Computed values

Task: estimate the r2SCAN meta-GGA result for cubic ScTaFe4 (F-43m, no. 216).
Answer: sizes of spin moments (with spin-orbit coupling, Sc) 0.47 μB, sizes of spin moments (with spin-orbit coupling, Ta) 0.86 μB, sizes of spin moments (with spin-orbit coupling, Fe) 2.43 μB and net spin moment (with spin-orbit coupling) 7.26 μB per formula unit

Task: estimate the r2SCAN meta-GGA result for orthorhombic Cu(O2)(SeO3) (P2_12_12_1, no. 19).
Answer: mean Bader basin volume (Cu) 12.1 Å³, mean Bader basin volume (Se) 15.6 Å³ and mean Bader basin volume (O) 14.8 Å³

Q: What does r2SCAN + spin-orbit coupling give for tetragonal NiRh5Zn4 (P4/mmm, no. 123)?
A: The magnetic anisotropy constant is -0.36 MJ/m³, the magnetic anisotropy energy is -0.098 meV per magnetic atom and the spin magnetisation is 0.22 T.

Task: estimate the r2SCAN+rVV10 with HSE06 band edges result for tetragonal CuGaS2 (110)/orthorhombic YAlO3 (100).
Answer: valence offset (film less substrate) 3.17 eV and conduction offset (film less substrate) -2.00 eV

Task: estimate the r2SCAN meta-GGA result for tetragonal ScPdCuSi2 (I-4m2, no. 119).
Answer: elastic constant (C11) 198 GPa, elastic constant (C12) 91.0 GPa, elastic constant (C13) 115 GPa, elastic constant (C33) 246 GPa, elastic constant (C44) 66.3 GPa and elastic constant (C66) 60.9 GPa

Q: What does r2SCAN meta-GGA give for monoclinic K2CdZn2O4 (C2/m, no. 12)?
A: The energy above hull is 23 meV/atom, the cohesive energy is 3.36 eV/atom and the density is 4.72 g/cm³.

Task: estimate the r2SCAN meta-GGA result for non-crystalline (SiO2)0.51(MgO)0.49 (remark: a learned potential made the glass).
Answer: static dielectric constant 6.978

Task: estimate the r2SCAN shifted to the HSE06 gap result for B1 calcium sulfide.
Answer: refractive index at long wavelengths 2.12, electronic permittivity 4.50, refractive index at 589 nm 2.20, Abbe number 20, onset of direct absorption at 1 per μm 4.32 eV and calculated onset above band gap 0.91 eV